Calculated properties

* AgZn6Ga8 (R-3): DFT (r2SCAN) mean Bader basin volume (Ag) 19.4 Å³, mean Bader basin volume (Zn) 15.4 Å³, mean Bader basin volume (Ga) 17.9 Å³
* Sr2Pd6CuSi (C2/m): DFT (r2SCAN) mean Bader basin volume (Sr) 18.9 Å³, mean Bader basin volume (Pd) 22.3 Å³, mean Bader basin volume (Cu) 15.9 Å³, mean Bader basin volume (Si) 12.1 Å³